Calculated properties

r2SCAN+SOC run on Au3P11 in Cm, mobile electrons (remark: The undoped crystal's own electrons and holes change the coefficient by 10 μV/K or more up to 10¹⁸ per cm³ at 600 K and up to 10¹⁹ at 900 K, and the second set's often at heavier doping and lower temperature too. Those values hang on the gap, and on giving electrons and holes the same relaxation time. r2SCAN usually makes a gap too narrow. HSE06 gives these bands a gap of 1.06 eV) finished: highest power factor over relaxation time (300 K) = 14 ×10¹⁰ W/(m K² s), highest power factor over relaxation time (600 K) = 31 ×10¹⁰ W/(m K² s), highest power factor over relaxation time (900 K) = 41 ×10¹⁰ W/(m K² s)
r²SCAN run on SrNiPdSb2 in P4/nmm finished: absorption of a small sphere in water (400 to 700 nm) = 27 μm²/μm³, absorption of a small sphere in water (700 to 1350 nm) = 8.2 μm²/μm³